Calculated properties

ordered As₂S₁.₅Te₁.₅, two-dimensional (2D) nanosheet, -1.5% biaxial strain in its plane / DFT (LDA) / effective mass of electrons 0.23 m_e
AgRhS₂ (No. 160) / SCAN / effective mass of electrons 0.29 m_e